crystal, symmetry, functional, result
YCuW2O8, P-1, hybrid DFT (HSE06), volume of the conventional unit cell (Z = 1) 156.0 Å³
monoclinic Ba2SrRhO6, No. 12, DFT (r2SCAN), volume of the conventional unit cell (20 atoms) 310.8 Å³
GeSi11, P3m1, DFT (r2SCAN), conventional cell volume (12 atoms) 243.6 Å³; volume per atom 20.30 Å³
hexagonal HfRhSi, No. 189, SevenNet-0 (machine-learned potential), volume of the conventional unit cell 143.1 Å³; number of formula units Z 3
trigonal W2SSe3, No. 164, r2SCAN+D3(BJ), unit cell volume 238.4 Å³; number of formula units Z 2
rhombohedral CuBiSe2, No. 160, PET-OMat-S (machine-learned potential), "unit cell volume (hexagonal axes, 12 atoms) 330.2 Å³; volume per atom 27.52 Å³"
monoclinic TaNbO5, No. 11, DFT-PBEsol, unit cell volume 191.6 Å³; number of formula units Z 2
triclinic Na4Ni5O10, No. 2, r2SCAN+U, volume of the unit cell (Z = 1) 192.8 Å³
cubic Li3VO4, No. 215, r2SCAN+U, volume of the conventional unit cell 83.68 Å³; number of atoms in the cell 8
tetragonal RbSrH2F, No. 123, DFT-PBEsol, conventional cell volume 106.1 Å³; number of atoms in the cell 5
tetragonal HfMo2Al2, No. 127, DFT (r2SCAN), unit cell volume 163.6 Å³; number of atoms in the cell 10; volume per atom 16.36 Å³
tetragonal ZrFePdSi2, No. 119, DFT-PBE, unit cell volume 148.5 Å³; number of atoms in the cell 10
Na2Pd3Sn5, Cmc21, DFT (r2SCAN), cell volume (40 atoms) 869.2 Å³; volume per atom 21.73 Å³
cubic MgHfNiCu, No. 216, DFT (r2SCAN), unit cell volume 242.6 Å³; number of atoms in the cell 16
CuAu-ordered Ga2PAs, -, DFT-PBEsol, cell volume V 85.36 Å³; number of formula units Z 1
trigonal BaSr3Al8, No. 156, DFT (r2SCAN), unit cell volume 291.6 Å³; number of formula units Z 1; volume per atom 24.30 Å³
trigonal Ga3N2As, No. 156, OFR2, unit cell volume (Z = 1) 87.94 Å³
rhombohedral LaScTe2, No. 166, r2SCAN+rVV10, volume of the conventional unit cell (hexagonal axes) 350.2 Å³; number of atoms in the cell 12; volume per atom 29.18 Å³
orthorhombic ZrAsTe, No. 71, r2SCAN+rVV10, cell volume (Z = 4) 285.0 Å³
B2 ZrRu, -, DFT-PBE, cell volume V (Z = 1) 34.83 Å³
W2TeO9, P4/mmm, PET-OMAD-S (machine-learned potential), unit cell volume 169.9 Å³; number of atoms in the cell 12
tetragonal LaPd2Ge3, No. 139, DFT (r2SCAN), volume of the unit cell (Z = 4) 474.0 Å³
trigonal In3Ga2AlP6, No. 156, DFT-PBEsol, volume of the conventional unit cell (Z = 1) 273.0 Å³
MgHg8Zn7O16, C2/m, r2SCANh, conventional cell volume 855.0 Å³; number of formula units Z 2
triclinic Y2Cl2I3Br, No. 1, rVV10, unit cell volume 304.8 Å³; number of formula units Z 1; volume per atom 38.10 Å³
monoclinic Tl2PaSb2Se6, No. 12, r2SCAN+rVV10, volume of the unit cell (22 atoms) 681.8 Å³
hexagonal CdPbSSe, No. 187, PBEsol+U, cell volume (Z = 2) 193.1 Å³; volume per atom 24.14 Å³
YCo3Ga2, Cmmm, DFT (r2SCAN), unit cell volume (12 atoms) 179.8 Å³
hexagonal ScTe, No. 186, DFT-PBE, unit cell volume 136.2 Å³; number of formula units Z 2
tetragonal LaScGe, No. 139, DFT-PBEsol, unit cell volume (12 atoms) 297.6 Å³; volume per atom 24.80 Å³
Li2MgSe2, R3m, r2SCAN+rVV10, unit cell volume (hexagonal axes) 322.7 Å³; number of formula units Z 3
rhombohedral YTh3C2As2, No. 166, DFT (r2SCAN), volume of the conventional unit cell (hexagonal axes) 539.5 Å³; number of formula units Z 3